Simulation summary

Calculations on 1L-BiOCl on an Au(111) electrode with r²SCAN+rVV10 yield an unrelaxed work of adhesion of 0.376 J m-2, an interfacial separation d<sub>int</sub> of 3.05 angstrom, a WF of the contact of 5.26 eV and a VL shift on addition of the two-dimensional layer of -0.476 eV.
With r2SCAN, we obtain for Mg<sub>5</sub>Ag<sub>4</sub>In<sub>4</sub> (I4/m, tetragonal) a ρλ along the worst axis of 15.8 ×10⁻¹⁶ Ω m².
With HSE06, we obtain for FePt<sub>2</sub>Pd (P4/mmm, tetragonal) (remark: not the ground state) a frequency of the lowest Γ-point optical mode (negative values denote imaginary frequencies) of 69.33 1/cm.
With r2SCAN, we obtain for Sr<sub>5</sub>Pt<sub>2</sub>Ag (I4/mcm, tetragonal) a calculated band gap with SOC of 0.00 eV.
Calculations on C6H14F2MoN2O4 (C2/c) with r²SCAN+rVV10 yield an electron effective mass along c of 10 m₀.
With HSE06, we obtain for LiSr<sub>3</sub>As<sub>2</sub>H (Pnma, orthorhombic) a high-frequency dielectric constant of 6.77, a refractive index (RI) of 2.60, a birefringence magnitude of 0.034, a normal-incidence reflectivity from ε<sub>∞</sub> of 0.198 and an electronic polarizability volume of 26.7 Å³ per formula unit.
Calculations on Ti<sub>2</sub>WIn (P4/mmm, tetragonal) (+1% uniaxial strain along [110]) with HSE06 yield a calculated band gap E<sub>g</sub> of 0.00 eV.
Calculations on Nb4Ge2C (Pbam) with r2SCAN yield a Fermi-level DOS projected onto Nb 4d orbitals (per eV per Nb atom) of 0.66, a Fermi-level DOS projected onto Ge 4s orbitals (per eV per Ge atom) of 0.007, a Fermi-level DOS projected onto Ge 4p orbitals (per eV per Ge atom) of 0.12 and a Fermi-level DOS projected onto C 2p orbitals (per eV per C atom) of 0.042.
With HSE06, we obtain for LaCoAuGa<sub>2</sub> (P4/nmm, tetragonal) a frequency of the lowest Γ-point optical mode (negative values denote imaginary frequencies) of -166.8 1/cm.
With r²SCAN+U, we obtain for ErCoO3 (Pnma) (remark: 4f levels left out) a convex hull distance ΔE<sub>hull</sub> of 0.0 meV atom⁻¹ and a density of 9.08 g/cm3.
Calculations on CuCoCr<sub>4</sub>S<sub>8</sub> (F-43m, cubic) with r²SCAN with spin–orbit coupling yield a net spin magnetization of 0.40 T.
With r²SCAN+rVV10 shifted to the HSE06 gap, we obtain for C<sub>11</sub>H<sub>11</sub>F<sub>2</sub>NO<sub>3</sub> (P2<sub>1</sub>, monoclinic) a refractive index for 589 nm light polarised at an angle of 34° to the a-axis of 1.59, a refractive index n along [010] at λ = 589 nm of 1.72 and a 589 nm refractive index for polarization 33° off the c-axis of 1.77.
Calculations on 9R perovskite barium metasilicate (-1.5% uniaxial strain along [1-100]) with HSE06 yield a calculated band gap E<sub>g</sub> of 5.45 eV.
Calculations on the (010) face of InGa<sub>4</sub>AsSb<sub>4</sub> (Cm, monoclinic) (8.6 Å film) with r2SCAN yield a surface energy of 0.50 J m-2.
Calculations on rock-salt KBr (Fm-3m) with HSEsol yield a high-frequency dielectric constant of 2.47. Measurements on it find an electronic permittivity of 2.33 (NaCl structure, square of refractive index).
With r²SCAN+rVV10, we obtain for Rb3Y3NpS8 (R-3m) a mean Bader basin volume V<sub>Bader</sub> of Rb of 28.0 Å^3, a mean Bader basin volume V<sub>Bader</sub> of Y of 14.6 Å^3, a mean Bader basin volume V<sub>Bader</sub> of Np of 19.1 Å^3 and a mean Bader basin volume V<sub>Bader</sub> of S of 33.7 Å^3.
With r2SCAN, we obtain for Ag<sub>2</sub>GeTe<sub>2</sub>Se (Cmc2<sub>1</sub>, orthorhombic) (remark: without LO-TO splitting) a highest optical phonon frequency at Γ of 239 1/cm.
Calculations on TlBaF5 (Pmn21) with r²SCAN+rVV10 yield a calculated band gap E<sub>g</sub> of 3.06 eV.
Calculations on SnHfSiGeO<sub>7</sub> (P1, triclinic) with HSE06+BSE yield an electron–hole binding energy of the lowest direct excitonic state of 0.555 eV, an energy of the first bright exciton of 3.598 eV and a refractive index at 589 nm including excitonic effects of 2.119.
With r2SCAN, we obtain for paired O-on-Te and Te-on-O antisites in tellurium dioxide (Fdd2, orthorhombic) (charge: 0) (remark: ends as another defect, in which an exchanged atom lies far from the site that it was given) a formation energy of a close antisite pair of 5.89 eV.
With r²SCAN+rVV10, we obtain for Ga<sub>2</sub>B<sub>2</sub>N<sub>3</sub>As (R3m, rhombohedral) a density of 5.391 g/cm3, an average nearest-neighbor distance ⟨d<sub>NN</sub>⟩ of 1.754 angstrom, a cell length a of 2.774 angstrom, a c-axis lattice parameter of 38.56 angstrom and an average As-site bond length (first coordination sphere) of 2.442 angstrom.
With HSE06 with spin–orbit coupling, we obtain for free holes in Ba<sub>2</sub>Ca<sub>2</sub>Bi<sub>2</sub>Se (I4/mmm, tetragonal) a Seebeck coefficient α for a doping density of 1e+18/cm³ at 900 K of 96 μV/K, a Seebeck coefficient α for a doping density of 1e+19/cm³ at 900 K of 310 μV/K, a Seebeck coefficient α for a doping density of 1e+20/cm³ at 900 K of 173 μV/K and a Seebeck coefficient α for a doping density of 1e+21/cm³ at 900 K of 44 μV/K.
Calculations on trigonal YCuZnAs₂ (#156) with r2SCAN yield a ratio of bulk modulus to shear modulus of 2.43, a longitudinal wave speed c<sub>L</sub> of 4.63 km s⁻¹, a sound velocity v<sub>T</sub> (shear mode) of 2.38 km s⁻¹, an average acoustic velocity of 2.67 km s⁻¹, a θ<sub>D</sub> of 295 K and a minimum lattice thermal conductivity of 0.72 W/m·K.
With r²SCAN+rVV10, we obtain for P63/mmc Co(10-10) on P63/mmc MnTe(10-12) (remark: this method failed a lab check: work of separation) an ideal work of separation (W<sub>sep</sub>) of 1.92 J m-2.
With r2SCAN, we obtain for SrLaAlO4 (I4mm) a ratio of bulk modulus to shear modulus of 1.79, a longitudinal wave speed c<sub>L</sub> of 6.88 km s⁻¹, a sound velocity v<sub>T</sub> (shear mode) of 3.89 km s⁻¹, an average acoustic velocity of 4.33 km s⁻¹, a θ<sub>D</sub> of 553 K and a minimum lattice thermal conductivity of 1.5 W/m·K.
Calculations on Pr9Sb5O5 (P4/n) with r²SCAN+rVV10 yield an unscreened Drude plasma frequency ħω_p of 2.08 eV, a smallest principal Drude plasma energy ħω_p of 1.05 eV, a lowest plasmon energy of 13.20 eV, a solar absorptance α<sub>s</sub> (opaque) of 67 %, a T<sub>vis</sub> of a 10 nm film of 39 % and a spectral width of the hyperbolic regime of 0.24 eV.
With r2SCAN, we obtain for μ-Nb<sub>7</sub>Ni<sub>6</sub> a magnetic moment on the nickel atom of 0.16 μB.
Calculations on BiRh<sub>2</sub>O<sub>6</sub> (Pnnm, orthorhombic) with r2SCAN yield a mean atomic volume of 11.5 Å3/atom.
With r²SCAN+rVV10, we obtain for CaNb<sub>2</sub>O<sub>4</sub>(100) grown on SrF<sub>2</sub>(110) a shortest film–substrate distance of 2.23 angstrom.
Calculations on Ge on the Sb site in GST124 (R3m, rhombohedral) (site 3a at 0 0 0.24, in the growth that favours it most) with r²SCAN+rVV10 with HSE06 band edges (remark: Its formation energy is below zero at every Fermi level, so either the crystal takes up this defect in bulk, or a competing phase that would limit it isn't listed) yield a formation energy in the 0 charge state with the Fermi level at the valence band maximum of -0.27 eV and a formation energy in the -1 charge state with the Fermi level at the valence band maximum of -0.27 eV.
With r2SCAN, we obtain for SrCu4Si2 (Cmmm) a mean Bader basin volume V<sub>Bader</sub> of Sr of 17.0 Å^3, a mean Bader basin volume V<sub>Bader</sub> of Cu of 14.0 Å^3 and a mean Bader basin volume V<sub>Bader</sub> of Si of 18.4 Å^3.
With HSE06, we obtain for HfFeRhIn (F-43m, cubic) a calculated band gap E<sub>g</sub> of 0.00 eV.